Calculated properties

At the r²SCAN level, HgCd2SSe2 [P3m1] shows a cell volume V of 167.3 Å³, a number of formula units Z of 1 and a volume per atom of 27.88 Å³.

According to GGA-PBE, Co2CrTiSb2 [R3m] (remark: doubtful) has a cell volume V (hexagonal axes) of 308.1 Å³, a number of formula units Z of 3 and a volume per atom of 17.12 Å³.

According to DFT-LDA, GaIn2AlN4 [I-4] has a cell volume V of 203.7 Å³ and a number of formula units Z of 2.

According to r²SCAN, PbTi11N11 [P4/nmm] has a cell volume V of 500.5 Å³, a number of atoms in the cell of 46 and a volume per atom of 10.88 Å³.

At the r²SCAN+D3(BJ) level, InBi3S2Te4 [R3m] shows a cell volume V (hexagonal axes, Z = 3) of 919.2 Å³.

At the rigid-ion Morse (force field) level, Sr6GeO8 [Fm-3m] shows a cell volume V (60 atoms) of 1019 Å³.

At the r²SCAN level, GaAsP2O8 [P1] shows a cell volume V (Z = 1) of 167.4 Å³.

According to mBEEF, ReAuO4 [I-4] has a cell volume V (Z = 2) of 238.9 Å³.

According to rVV10, Sc2CF2 [P-3m1] has a cell volume V (5 atoms) of 63.12 Å³.

At the HSE level, Au5Ca [F-43m] shows a cell volume V (Z = 4) of 477.4 Å³.

At the HSE level, Si2CS2 [I-4m2] shows a cell volume V of 185.9 Å³ and a number of atoms in the cell of 10.

According to HSE, BiSrO2Cl [Cmcm] has a cell volume V of 404.0 Å³ and a number of formula units Z of 4.